r2SCAN+rVV10, harmonic, at constant volume run on Cd1 Hg1 Mg2 Se4 in I4̄2m finished: harmonic heat capacity at 298 K by r2SCAN = 188.0 J/(mol K)
DFT (r2SCAN) run on Ga3 Ti2 Zn3 in Pmmm finished: energy above hull = 0.0 meV/atom, cohesive energy = 3.19 eV/atom, states at Fermi level = 0.29 per eV per atom, unenhanced Sommerfeld coefficient = 5.44 mJ/(mol K²), density = 7.06 g/cm³
PBEsol+DMFT run on PdGe in R-3m finished: electronic heat capacity coefficient γ = 1.884 mJ/(mol K²)
DFT (r2SCAN) run on B2 Ni7 Sr3 in R3̄m finished: energy above hull = 51 meV/atom, cohesive energy = 4.35 eV/atom, states at Fermi level = 0.22 per eV per atom, unenhanced Sommerfeld coefficient = 6.2 mJ/(mol K²), density = 6.68 g/cm³
DFT (r2SCAN) run on La2Co in R-3m finished: energy above hull = 95 meV/atom, cohesive energy = 4.16 eV/atom, states at Fermi level = 1.08 per eV per atom, unenhanced Sommerfeld coefficient = 7.65 mJ/(mol K²), density = 6.33 g/cm³
DFT (r2SCAN) run on Ag2 Bi1 O3 in Pnna finished: energy above hull = 13 meV/atom, cohesive energy = 3.39 eV/atom, states at Fermi level = 0.06 per eV per atom, unenhanced Sommerfeld coefficient = 0.78 mJ/(mol K²), density = 8.57 g/cm³, formation energy with spin-orbit coupling = -0.546 eV/atom
r2SCAN, quasi-harmonic to first order, at constant pressure, with the electrons' part, if any run on B2 Ba1 C16 in Cmmm finished: heat capacity at constant pressure at 300 K by r2SCAN = 184 J/(mol K)
r2SCAN+rVV10 run on non-crystalline In-Zn-Al-O (cation ratio In:Zn:Al = 57:29:14) (remark: a learned potential made the glass) finished: vibrational entropy at 300 K = 2.60 k_B per atom, zero-point energy = 63.4 meV/atom
DFT (r2SCAN) run on Bi2 O6 W1 in Pca2₁ finished: vibrational entropy (50 K) = 26.1 J/(mol K), vibrational entropy (100 K) = 71.1 J/(mol K), vibrational entropy (200 K) = 153.0 J/(mol K), vibrational entropy (298 K) = 217.8 J/(mol K), vibrational entropy (600 K) = 354.6 J/(mol K), vibrational entropy (1000 K) = 464.4 J/(mol K)
DFT (r2SCAN) run on Au4 Pd2 Pu1 in I4/mmm finished: energy above hull = 0.0 meV/atom, cohesive energy = 4.02 eV/atom, states at Fermi level = 0.67 per eV per atom, unenhanced Sommerfeld coefficient = 11.13 mJ/(mol K²), density = 15.71 g/cm³, formation energy with spin-orbit coupling = -0.423 eV/atom
DFT (r2SCAN) run on Ca4RhAu3 in R-3m finished: energy above hull = 47 meV/atom, cohesive energy = 3.70 eV/atom, states at Fermi level = 0.51 per eV per atom, unenhanced Sommerfeld coefficient = 9.52 mJ/(mol K²), density = 7.89 g/cm³, formation energy with spin-orbit coupling = -0.697 eV/atom
PBEsol+DMFT run on NbVN2 in Pmm2, 3 + 3 superlattice finished: electronic heat capacity coefficient γ = 1.912 mJ/(mol K²)
DFT (r2SCAN) run on In2 Pt1 Sc1 in Cmcm finished: energy above hull = 39 meV/atom, cohesive energy = 4.38 eV/atom, states at Fermi level = 0.41 per eV per atom, unenhanced Sommerfeld coefficient = 3.84 mJ/(mol K²), density = 9.45 g/cm³, formation energy with spin-orbit coupling = -0.751 eV/atom
DFT (r2SCAN) run on KNiMnS3 in P21/m finished: energy above hull = 64 meV/atom, cohesive energy = 3.84 eV/atom, states at Fermi level = 0.21 per eV per atom, unenhanced Sommerfeld coefficient = 3.00 mJ/(mol K²), density = 3.18 g/cm³
DFT (r2SCAN) run on Y3NiIn3Sn2 in P-62m finished: energy above hull = 20 meV/atom, cohesive energy = 4.05 eV/atom, states at Fermi level = 0.46 per eV per atom, unenhanced Sommerfeld coefficient = 9.63 mJ/(mol K²), density = 7.03 g/cm³, formation energy with spin-orbit coupling = -0.644 eV/atom
DFT (r2SCAN) run on Ge2 O4 Sn1 in P4₂/mbc finished: isochoric heat capacity (50 K) = 25.9 J/(mol K), isochoric heat capacity (100 K) = 63.7 J/(mol K), isochoric heat capacity (200 K) = 114.8 J/(mol K), isochoric heat capacity (298 K) = 140.7 J/(mol K), isochoric heat capacity (600 K) = 164.5 J/(mol K), isochoric heat capacity (1000 K) = 170.8 J/(mol K)
PBEsol+DMFT run on Al2 Pt1 Ru2 Ti1 in Cmmm finished: electronic heat capacity coefficient γ = 1.794 mJ/(mol K²)
PET-MAD, harmonic, on a structure that the potential relaxed and DFT didn't run on Ni1 Rh2 Sb3 in P6₃/mmc finished: ratio of the lowest phonon gap's upper edge to its lower (1 if there is no gap) by a learned potential = 1.09, zero-point energy by a learned potential = 25.5 meV per atom, vibrational entropy at 298 K by a learned potential = 223.8 J/(mol K)
PBEsol+DMFT run on Fe2 In1 Ti1 (110) in P4/mmm, 6.4 Å film finished: electronic heat capacity coefficient γ = 46.68 mJ/(mol K²)
DFT (r2SCAN) run on In1 Pd2 Zr1 in Fm3̄m finished: lowest optical phonon at the zone centre (negative if imaginary) = 80.28 cm⁻¹, mean linear thermal expansion coefficient at 300 K = 13.10 10⁻⁶/K, mean Grüneisen parameter at 300 K = 2.611, heat capacity at constant pressure at 300 K = 101.68 J/(mol K), entropy at 298.15 K = 173.20 J/(mol K)
DFT (r2SCAN) run on Au1 Ga3 Y2 in P3m1 finished: energy above hull = 29 meV/atom, cohesive energy = 4.18 eV/atom, states at Fermi level = 0.20 per eV per atom, unenhanced Sommerfeld coefficient = 2.82 mJ/(mol K²), density = 7.79 g/cm³, formation energy with spin-orbit coupling = -0.833 eV/atom
first-order quasi-harmonic phonons in HSE06 (with r2SCAN's k-mesh correction) run on Zr3Cu4Si4 in Immm finished: mean linear thermal expansion at 300 K by HSE06 = 10.0 10⁻⁶/K, mean linear thermal expansion from 300 to 1000 K by HSE06 = 10.8 10⁻⁶/K, mean Grüneisen parameter at 300 K by HSE06 = 1.77, thermal pressure coefficient at 300 K by HSE06 = 4.45 MPa/K, Reuss bulk modulus at 300 K by HSE06 = 144.9 GPa, heat capacity at constant pressure at 300 K by HSE06 = 254 J/(mol K)
PBEsol+DMFT run on Co3 Pd1 Te8 in C2/m finished: electronic heat capacity coefficient γ = 13.73 mJ/(mol K²)
PBEsol+DMFT run on Co1 Cu1 P2 Sr2 in P6̄m2 finished: electronic heat capacity coefficient γ = 15.636 mJ/(mol K²)
DFT (r2SCAN) run on Cu2 Mn1 Se8 Ti3 in R3̄m finished: energy above hull = 10 meV/atom, cohesive energy = 4.24 eV/atom, states at Fermi level = 0.28 per eV per atom, unenhanced Sommerfeld coefficient = 9.4 mJ/(mol K²), density = 5.44 g/cm³
DFT (r2SCAN) run on Ca8 Ir2 Zn1 in Cm finished: energy above hull = 59 meV/atom, cohesive energy = 3.18 eV/atom, states at Fermi level = 0.57 per eV per atom, unenhanced Sommerfeld coefficient = 14.6 mJ/(mol K²), density = 3.89 g/cm³, formation energy with spin-orbit coupling = -0.217 eV/atom
DFT (r2SCAN) run on MgHgO2 in R-3m finished: lowest optical phonon at the zone centre (negative if imaginary) = 129.5 cm⁻¹, mean linear thermal expansion coefficient at 300 K = 10.47 10⁻⁶/K, thermal expansion coefficient across the c axis at 300 K = 13.76 10⁻⁶/K, thermal expansion coefficient along the c axis at 300 K = 3.878 10⁻⁶/K, mean Grüneisen parameter at 300 K = 1.253, heat capacity at constant pressure at 300 K = 80.44 J/(mol K)
DFT (r2SCAN) run on Au1 Cr2 Pt9 in P4/mmm finished: energy above hull = 20 meV/atom, cohesive energy = 5.34 eV/atom, states at Fermi level = 1.20 per eV per atom, unenhanced Sommerfeld coefficient = 34.0 mJ/(mol K²), density = 18.76 g/cm³, formation energy with spin-orbit coupling = -0.205 eV/atom
r2SCAN+U, quasi-harmonic to first order, at constant pressure, with the electrons' part, if any run on Cr2 O5 Ti1 in Cmcm finished: heat capacity at constant pressure at 300 K by r2SCAN+U = 144.0 J/(mol K)
DFT (r2SCAN) run on Co2 Ga3 La3 in C2/m finished: energy above hull = 60 meV/atom, cohesive energy = 4.18 eV/atom, states at Fermi level = 0.50 per eV per atom, unenhanced Sommerfeld coefficient = 9.52 mJ/(mol K²), density = 7.06 g/cm³
r2SCAN+rVV10 run on Pa1 Rb3 Te6 U2 in C2/m finished: energy above hull = 10 meV/atom, cohesive energy = 4.24 eV/atom, states at Fermi level = 0.29 per eV per atom, unenhanced Sommerfeld coefficient = 8.2 mJ/(mol K²), density = 6.31 g/cm³, formation energy with spin-orbit coupling = -1.182 eV/atom
r2SCAN, harmonic run on In1 N2 Sc1 in Pna2₁ finished: vibrational entropy at 298 K by r2SCAN = 78.8 J/(mol K), highest phonon at Γ without the LO shift by r2SCAN = 617 cm⁻¹, most imaginary phonon (negative, or 0 if there is none) by r2SCAN = 0 cm⁻¹, lowest optical phonon at Γ (negative if imaginary) by r2SCAN = 97 cm⁻¹, mean phonon frequency by r2SCAN = 357 cm⁻¹, zero-point energy by r2SCAN = 66.3 meV per atom